First-principles data

Calculations on a Te self-interstitial in TeO<sub>3</sub> (R-3c) with r2SCAN with HSE06 band edges yield an unpaired-electron count n<sub>unp</sub> at a net charge of +6 of 0.00, an unpaired-electron count n<sub>unp</sub> at a net charge of +5 of 1, an unpaired-electron count n<sub>unp</sub> at a net charge of +4 of 0.00 and an unpaired-electron count n<sub>unp</sub> at a net charge of +3 of 1.